{"formula": "tetragonal MgGa2GeN4", "sg": "I-42m", "case": "Ga antisite on the Mg site (Ga_{Mg}), in the growth regime where the defect forms most readily", "xc": "r2SCAN with HSE06 band edges", "formation energy at the VBM for charge state +1 [eV]": -1.75, "formation energy at the VBM for charge state 0 [eV]": 1.64}